K3Na2TlF9 (space group #164); DFT-r2SCAN; energy above hull: 68 meV/atom; cohesive energy: 3.49 eV/atom; states at Fermi level: 0.69 per eV per atom; unenhanced Sommerfeld coefficient: 24.3 mJ/(mol K²); density: 3.66 g/cm³; formation energy with spin-orbit coupling: -2.506 eV/atom
AuSnTe (space group #29); r²SCAN+rVV10; energy above hull: 19 meV/atom; cohesive energy: 3.44 eV/atom; states at Fermi level: 0.46 per eV per atom; unenhanced Sommerfeld coefficient: 3.27 mJ/(mol K²); density: 9.51 g/cm³; formation energy with spin-orbit coupling: -0.180 eV/atom
La2VN3 (space group Immm); DFT-r2SCAN; energy above hull: 62 meV/atom; cohesive energy: 5.93 eV/atom; states at Fermi level: 0.14 per eV per atom; unenhanced Sommerfeld coefficient: 1.98 mJ/(mol K²); density: 6.71 g/cm³
LiLa4Cd3 (space group I4/mmm); DFT-r2SCAN; energy above hull: 11 meV/atom; cohesive energy: 2.84 eV/atom; states at Fermi level: 0.91 per eV per atom; unenhanced Sommerfeld coefficient: 17.12 mJ/(mol K²); density: 6.17 g/cm³
WCo3Ni4 (space group #139); DFT-r2SCAN; energy above hull: 90 meV/atom; cohesive energy: 5.05 eV/atom; states at Fermi level: 0.71 per eV per atom; unenhanced Sommerfeld coefficient: 13.44 mJ/(mol K²); density: 11.05 g/cm³; formation energy with spin-orbit coupling: 0.047 eV/atom
MgCuAu2 (space group P4/mmm); DFT-r2SCAN; energy above hull: 25 meV/atom; cohesive energy: 3.45 eV/atom; states at Fermi level: 0.26 per eV per atom; unenhanced Sommerfeld coefficient: 2.44 mJ/(mol K²); density: 12.59 g/cm³; formation energy with spin-orbit coupling: -0.341 eV/atom
YSc2In3 (space group #123); DFT-r2SCAN; energy above hull: 41 meV/atom; cohesive energy: 3.77 eV/atom; states at Fermi level: 0.41 per eV per atom; unenhanced Sommerfeld coefficient: 5.76 mJ/(mol K²); density: 6.12 g/cm³
Mg8Ir2Sn (space group #71); DFT-r2SCAN; energy above hull: 48 meV/atom; cohesive energy: 3.11 eV/atom; states at Fermi level: 0.31 per eV per atom; unenhanced Sommerfeld coefficient: 8.1 mJ/(mol K²); density: 5.53 g/cm³; formation energy with spin-orbit coupling: -0.266 eV/atom
Ti4MoC4N (space group #166); DFT-r2SCAN; energy above hull: 57 meV/atom; cohesive energy: 6.96 eV/atom; states at Fermi level: 0.34 per eV per atom; unenhanced Sommerfeld coefficient: 7.9 mJ/(mol K²); density: 5.79 g/cm³
YbNiGe2 (space group #71); DFT-r2SCAN; energy above hull: 19 meV/atom; cohesive energy: 4.24 eV/atom; states at Fermi level: 0.62 per eV per atom; unenhanced Sommerfeld coefficient: 5.80 mJ/(mol K²); density: 9.01 g/cm³; formation energy with spin-orbit coupling: -0.650 eV/atom
IrGe2 (space group Pnnm); DFT-r2SCAN; energy above hull: 37 meV/atom; cohesive energy: 5.19 eV/atom; states at Fermi level: 0.38 per eV per atom; unenhanced Sommerfeld coefficient: 2.67 mJ/(mol K²); density: 10.9 g/cm³; formation energy with spin-orbit coupling: -0.216 eV/atom
YAg2Al (space group #225); DFT-r2SCAN; energy above hull: 51 meV/atom; cohesive energy: 3.70 eV/atom; states at Fermi level: 0.34 per eV per atom; unenhanced Sommerfeld coefficient: 3.16 mJ/(mol K²); density: 7.01 g/cm³
U2Ni12P7 (space group #174); DFT-r2SCAN; energy above hull: 9 meV/atom; cohesive energy: 5.02 eV/atom; states at Fermi level: 0.69 per eV per atom; unenhanced Sommerfeld coefficient: 34.0 mJ/(mol K²); density: 8.93 g/cm³; formation energy with spin-orbit coupling: -0.711 eV/atom
Ag3Al5 (space group #12); DFT-r2SCAN; energy above hull: 36 meV/atom; cohesive energy: 3.32 eV/atom; states at Fermi level: 0.31 per eV per atom; unenhanced Sommerfeld coefficient: 5.84 mJ/(mol K²); density: 5.80 g/cm³
Sr2Mg5Ag5 (space group Pmmm); DFT-r2SCAN; energy above hull: 22 meV/atom; cohesive energy: 2.41 eV/atom; states at Fermi level: 0.48 per eV per atom; unenhanced Sommerfeld coefficient: 13.6 mJ/(mol K²); density: 4.92 g/cm³
Y6BiS4 (space group #63); DFT-r2SCAN; energy above hull: 11 meV/atom; cohesive energy: 5.38 eV/atom; states at Fermi level: 0.64 per eV per atom; unenhanced Sommerfeld coefficient: 16.6 mJ/(mol K²); density: 5.56 g/cm³; formation energy with spin-orbit coupling: -1.844 eV/atom
ThRuHg (space group #63); DFT-r2SCAN; energy above hull: 0.0 meV/atom; cohesive energy: 4.71 eV/atom; states at Fermi level: 0.45 per eV per atom; unenhanced Sommerfeld coefficient: 3.21 mJ/(mol K²); density: 13.08 g/cm³; formation energy with spin-orbit coupling: -0.504 eV/atom
Y2Ir7 (space group #166); DFT-r2SCAN; energy above hull: 36 meV/atom; cohesive energy: 7.00 eV/atom; states at Fermi level: 0.80 per eV per atom; unenhanced Sommerfeld coefficient: 16.92 mJ/(mol K²); density: 16.14 g/cm³; formation energy with spin-orbit coupling: -0.557 eV/atom
Y5Zr4 (space group #139); DFT-r2SCAN; energy above hull: 147 meV/atom; cohesive energy: 4.67 eV/atom; states at Fermi level: 1.29 per eV per atom; unenhanced Sommerfeld coefficient: 27.36 mJ/(mol K²); density: 5.28 g/cm³
RhV4S8 (space group #2); DFT-r2SCAN; energy above hull: 18 meV/atom; cohesive energy: 4.74 eV/atom; states at Fermi level: 0.15 per eV per atom; unenhanced Sommerfeld coefficient: 4.7 mJ/(mol K²); density: 4.22 g/cm³
K2Tl2IrO6 (space group #12); DFT-r2SCAN; energy above hull: 0.0 meV/atom; cohesive energy: 3.87 eV/atom; states at Fermi level: 0.25 per eV per atom; unenhanced Sommerfeld coefficient: 6.5 mJ/(mol K²); density: 7.22 g/cm³; formation energy with spin-orbit coupling: -1.130 eV/atom
Ca4AuSnN2 (space group Amm2); DFT-r2SCAN; energy above hull: 37 meV/atom; cohesive energy: 3.95 eV/atom; states at Fermi level: 0.21 per eV per atom; unenhanced Sommerfeld coefficient: 4.00 mJ/(mol K²); density: 4.99 g/cm³; formation energy with spin-orbit coupling: -0.877 eV/atom
Y2IrCu2 (space group #12); DFT-r2SCAN; energy above hull: 77 meV/atom; cohesive energy: 5.08 eV/atom; states at Fermi level: 0.49 per eV per atom; unenhanced Sommerfeld coefficient: 5.80 mJ/(mol K²); density: 8.35 g/cm³; formation energy with spin-orbit coupling: -0.442 eV/atom
La2NiCuZn4 (space group #38); DFT-r2SCAN; energy above hull: 11 meV/atom; cohesive energy: 3.14 eV/atom; states at Fermi level: 0.35 per eV per atom; unenhanced Sommerfeld coefficient: 6.56 mJ/(mol K²); density: 7.34 g/cm³